Within r2SCAN+rVV10, SrLa4Sb5 (space group Immm) is found to have an optical reflectivity R at 450 nm of 34 %, an optical reflectivity R at 550 nm of 29 %, an optical reflectivity R at 633 nm of 30 % and an optical reflectivity R at 650 nm of 30 %.
Within r2SCAN+rVV10, monoclinic C12H11ClO (space group Cc) is found to have a ΔHf of -0.13 eV per atom.
Within r2SCAN + spin-orbit coupling, tetragonal CuAuGa2S4 (space group I-4) (remark: The undoped crystal's own electrons and holes change the coefficient by 10 μV/K or more up to 10¹⁹ per cm³ at 900 K, and the second set's often at heavier doping and lower temperature too. Those values hang on the gap, and on giving electrons and holes the same relaxation time. r2SCAN usually makes a gap too narrow. HSE06 gives these bands a gap of 1.59 eV) is found to have a 600 K thermoelectric power (TEP) without doping of -512 uV/K and a 900 K thermoelectric power (TEP) without doping of -346 uV/K.
monoclinic RbAuTe4 (space group C2/c) was studied in r2SCAN+rVV10, where its distance to the convex hull equals 43 meV/atom, its E_coh equals 2.81 eV per atom, its density ρ equals 5.94 g/cc and its formation energy with SOC equals -0.367 eV per atom.